With DFT (r2SCAN), we obtain for the (10-11) surface of ScTi2GeN2 (R-3m) a surface formation energy of 1.76 J m-2.

With DFT (PBEsol), we obtain for the (11-3) Lu4Sc11O21 surface (P-1, No. 2) a surface formation energy of 1.34 J m-2.

With HISS, we obtain for the (110) ordered FeGa0.2Al0.8 surface (P4/mmm, No. 123) (8.1 Å film) (remark: doubtful: it includes the strain energy of another functional's geometry) a surface formation energy of 0.44 J m-2.

With DFT (r2SCAN), we obtain for the (001) D023 Pd3Tl surface a surface formation energy of 1.41 J m-2.

With DFT (r2SCAN), we obtain for the (001) TlMg11Se8S4 surface (P1, No. 1) a surface formation energy of 0.54 J m-2.

With DFT (r2SCAN), we obtain for the (310) Ag3TaS4 surface (P-43m, No. 215) (remark: may be polar) a surface formation energy of 0.47 J m-2.

Calculations on the (120) surface of Zn2SeS (Pna21) with DFT (r2SCAN) yield a surface formation energy of 0.43 J m-2.

Calculations on the (20-1) C6H8Cl2CuN2 surface (C2/m, No. 12) (Cl termination above 2 H) with r²SCAN+rVV10 yield a surface formation energy of 0.20 J m-2.

Calculations on the (11-26) NaVSe2 surface (R-3m, No. 166) (Se termination above NaV) with DFT (r2SCAN) yield a surface formation energy of 0.51 J m-2.

Calculations on the (111) Zr2RuOs surface (Fm-3m, No. 225) with DFT (r2SCAN) yield a surface formation energy of 2.58 J m-2.

With r²SCAN+rVV10, we obtain for the (10-2) BiAlS3 surface (P2_1/c, No. 14) (S termination above Bi) a surface formation energy of 0.27 J m-2.

Calculations on the (100) SrScIn surface (P4/nmm, No. 129) (12.3 Å film) with rMS-RPBEl (remark: doubtful: it includes the strain energy of another functional's geometry) yield a surface formation energy of 0.85 J m-2.